Sn2ZnN in P6_3/mmc, hexagonal, with the lattice vectors of Ti2ZnN; DFT (r2SCAN) (remark: without LO-TO splitting); top optical phonon: 372 cm-1
K3InP2 in Ibam, orthorhombic; hybrid DFT (HSE06) (remark: without LO-TO splitting); top optical phonon: 275 cm-1
Bi4Te3S3 in R3m, rhombohedral; r²SCAN+rVV10 (remark: without LO-TO splitting); top optical phonon: 238 cm-1
FeRh2Al in P4/mmm, tetragonal; PET-OMat-S (machine-learned potential) (remark: without LO-TO splitting); top optical phonon: 331 cm-1
BaZn(O2)2 in F222; hybrid DFT (HSE06) (remark: without LO-TO splitting); top optical phonon: 951 cm-1
VNbP2 in P-3m1; PET-OMat-S (machine-learned potential) (remark: without LO-TO splitting); top optical phonon: 431 cm-1
Ti4CuNi in P4/mmm; EAM (force field) (remark: doubtful: it relaxed to a cell whose proportions differ from the given one's by over 8%; without LO-TO splitting); top optical phonon: 275 cm-1
Mo6Pt7 in R-3m, rhombohedral; PET-OMat-S (machine-learned potential) (remark: without LO-TO splitting); top optical phonon: 285 cm-1